Calculated properties

FeIr9V2 (space group P4/mmm) by r²SCAN => ΔE_f -0.40 eV per atom
Ni3MnTe8 (space group C2/m) by r2SCAN+rVV10 => ΔE_f -0.26 eV per atom
F6TcTl (space group R-3m) by r²SCAN => ΔE_f -2.30 eV per atom
Co10FeNi (space group Pmm2) by GGA-PBEsol => ΔE_f 0.01 eV per atom
C5MoSi3Ti (space group P3m1) by GGA-PBEsol => ΔE_f 0.05 eV per atom
Ni4NbV3 (space group I4/mmm) by SevenNet-0 (machine-learned potential) => ΔE_f -0.13 eV per atom
ordered CdAs0.5P0.5 (space group Pca21) by HSE => ΔE_f -0.11 eV per atom
BaCu2P2Sn (space group P-3m1) by r²SCAN => ΔE_f -0.39 eV per atom
N8Pb2S3Sc12 (space group P-6m2) by r²SCAN => ΔE_f -1.91 eV per atom
Fr3TeF8 (space group I-42m) by r²SCAN => ΔE_f -2.52 eV per atom
Sc2Mn3Ni (space group P63/mmc) by r²SCAN => ΔE_f -0.22 eV per atom
Co4FeZr (space group F-43m) by GAM => ΔE_f -0.10 eV per atom